Computed values

## VN (space group I41md)
DFT-r2SCAN results
unit cell volume: 67.80 Å³
number of atoms in the cell: 8

## AlCdMgBiTe₂ (space group R3m)
r2SCAN+rVV10 results
unit cell volume (hexagonal axes): 557.8 Å³
number of atoms in the cell: 18

## PtPdS₂ (space group P-4m2)
DFT-r2SCAN results
unit cell volume (8 atoms): 150.2 Å³

## orthorhombic ruthenium diboride
DFT-r2SCAN results
unit cell volume: 53.78 Å³
number of atoms in the cell: 6
volume per atom: 8.963 Å³

## Np₃LiRb₄O₁₂ (space group Im-3m)
DFT-r2SCAN results
unit cell volume (40 atoms): 638.4 Å³
volume per atom: 15.96 Å³

## wurtzite GaN (space group P63mc)
DFT-PBE results
unit cell volume: 47.17 Å³
number of atoms in the cell: 4

## Sc₃GaN₄ (space group Pm)
PET-OMat-S (machine-learned potential) results
unit cell volume: 104.9 Å³
number of formula units Z: 1

## CoReTa (space group Imma)
DFT-PBE results
unit cell volume (12 atoms): 176.0 Å³